Simulation summary

compound & symmetry & system & theory & result \\
\hline
lead strontium sulfide Pb$_2$SrS$_3$ & P$\bar{3}$m1, #164 & - & r2SCAN & entropy at 298.15 K 251.34 J/(mol K) \\
MgCuIn & F-43m & - & PET-OMAD-S (machine-learned potential) & lowest zone-centre optic mode frequency (negative when imaginary) 149.2 cm^-1; linear CTE α$_{avg}$ (300 K) 21.00 ppm/K; thermodynamic Grüneisen parameter γ$_{th}$ at room temperature 1.862; C$_p$ at room temperature 74.01 J/(mol K); entropy at 298.15 K 111.99 J/(mol K) \\
PdCuAsO & P4/nmm, #129 & (100)-oriented surface, 5.8 Å film & PBEsol+DMFT & Sommerfeld coefficient γ 11.496 mJ/(mol K²) \\
hafnium zirconium palladium phosphide Hf$_2$ZrPd$_4$P$_4$ & Pm, #6 & - & r2SCAN & E$_{hull}$ 12 meV per atom; E$_{coh}$ 5.42 eV per atom; DOS at E$_F$ 0.10 per eV per atom; unrenormalized Sommerfeld coefficient γ$_0$ 2.5 mJ/(mol K²); mass per unit volume 9.03 g/cm^3; formation energy per atom including spin-orbit coupling -1.020 eV per atom \\